First-principles data

[r2SCAN] Mn2Co2Al7 [C2/m]: conventional cell volume (22 atoms) = 299.1 Å³
[PBEsol] tetragonal Ta-V-Pd compound TaVPd [P4mm, No. 99]: conventional cell volume (6 atoms) = 90.57 Å³